compound	space group	method	unit-cell volume [Å³]	number of atoms in the cell
HgCdSeTe	I212121	DFT (LDA)	485.1	16